Simulation summary

r²SCAN run on BaSrAg2Au2Sn2Se8 (space group P2) finished: calculated smallest direct gap = 0.584 eV
r2SCAN+rVV10 with HSE06 band edges run on cubic ZnS(110)/trigonal SiO₂(101̄0) heterointerface finished: valence-band offset (ZnS minus SiO₂) = 2.48 eV, conduction-band offset (ZnS minus SiO₂) = -1.99 eV; vs experiment: the interface of SiO2 with ZnS: valence band offset = 2.8 eV (ZnS's edge is the higher, (111) face)
HSE06 run on orthorhombic Ge₃SeS₂ (space group Pnma) finished: calculated band gap = 0.17 eV
r2SCAN+U run on tetragonal Mg₃₀CoFeO₃₂ (space group P4/mmm) finished: net spin moment = 0.02 μB per atom
PBEsol run on tetragonal CaAgIn₅ (space group P4/mmm) finished: lowest ω_opt(Γ) (< 0 if imaginary) = 52.02 cm^-1, ab-plane electron-phonon resistivity at 300 K = 15.83 μΩ·cm, c-axis ρe-ph at 300 K = 21.92 μΩ·cm, electron-phonon mass enhancement parameter λ = 0.639, electron mean free path (EMFP) at 300 K = 7.092 nm
r²SCAN run on rhombohedral HfFeCu₂ (space group R3m) finished: largest atomic magnetic moment = 2.95 μ_B, net magnetization = 0.25 T, absolute value of the spin polarization at EF = 20 %, FM stabilisation energy against the most favourable competing order = -61 meV per magnetic atom
r²SCAN run on cubic CuAgAuGa (space group F4̄3m) (remark: metallic, and in good metals electrons carry most of the heat) finished: B/G = 6.51, speed of sound (longitudinal) = 3.61 km/s, shear wave velocity = 1.29 km/s, average speed of sound = 1.47 km/s, θD = 176 K, minimum phonon thermal conductivity = 0.56 W m⁻¹ K⁻¹
PBEsol run on orthorhombic ordered Hg₀.₅Zn₀.₅S (space group Pmn2₁) finished: lowest ω_opt(Γ) (< 0 if imaginary) = 25.61 cm^-1